Q: What does r²SCAN give for Ca2ScS4 in Cmmm, No. 65?
A: The shear modulus is 21 GPa and the Young's modulus is 55 GPa.

Q: What does r²SCAN with HSE06 band edges give for Cl_F in alpha-potassium hydrogen fluoride?
A: The zero phonon line (electron capture at charge +2) is 7.46 eV, the relaxation energy (electron capture at charge +2) is 5.01 eV, the mean phonon energy (electron capture at charge +2) is 66 meV, the lower bound on the Huang Rhys factor (electron capture at charge +2) is 75.4 and the emission peak if radiative (electron capture at charge +2) is 2.44 eV.